First-principles data

[PBE+U] Sr4V2TlO9 (space group Fmm2): cell volume (64 atoms) = 930.6 Å³
[PBEsol] Ca2ZnWO6 (space group #225): volume of the unit cell = 480.7 Å³, number of atoms in the cell = 40
[PET-OMat-S (machine-learned potential)] HfAu2 (space group #139): unit-cell volume = 112.0 Å³, number of formula units Z = 2
[r2SCAN+rVV10] MgZn2Se2Te (space group #44): unit cell volume (Z = 2) = 306.6 Å³, volume per atom = 25.55 Å³
[LDA] Zn2Sn2Bi3As (space group #5): unit cell volume (16 atoms) = 486.9 Å³
[PBE] Ge2STe (space group #6): unit cell volume (4 atoms) = 106.2 Å³
[r2SCAN] ScMo2In2C2 (space group #194): cell volume V = 214.6 Å³, number of formula units Z = 2
[r2SCAN] Hf4AlC2N (space group #194): volume of the conventional unit cell = 227.5 Å³, number of atoms in the cell = 16
[PET-OMat-S (machine-learned potential)] K2VI3F (space group Immm): volume of the unit cell (Z = 2) = 470.1 Å³, volume per atom = 33.58 Å³
[r2SCAN] Ta4Fe2Al (space group #191): unit cell volume (Z = 3) = 326.3 Å³
[PBEsol] Ir12SnGe3 (space group #111): unit cell volume = 231.4 Å³, number of formula units Z = 1
[r2SCAN+U+rVV10] Cs2PbCrBr6 (space group I4/mmm): unit-cell volume = 698.8 Å³, number of formula units Z = 2, volume per atom = 34.94 Å³
[r2SCAN] Ra2AgF6 (space group #64): volume of the unit cell (36 atoms) = 624.2 Å³
[SevenNet-0 (machine-learned potential)] ZrCrGe (space group #139): unit cell volume (12 atoms) = 196.1 Å³, volume per atom = 16.34 Å³
[MACE-MPA-0 (machine-learned potential)] InYAl2N4 (space group #156): conventional cell volume = 110.0 Å³, number of formula units Z = 1
[r2SCAN] Ga4SiGe3O14 (space group #166): volume of the unit cell (hexagonal axes, 66 atoms) = 617.7 Å³